Formula, Symmetry, System, Method, Result
MgMoN2, P6_3/mmc, "substitutional Ti impurity at the Mo site, 1 in 8", HSE06, calculated largest energy gap near the Fermi level 0.336 eV; calculated E_LUMO − E_HOMO 0.000 eV
TiCoCuAl, F-43m, -, TM, DOS near EF (about ±0.4 eV) 0.752 states/eV per atom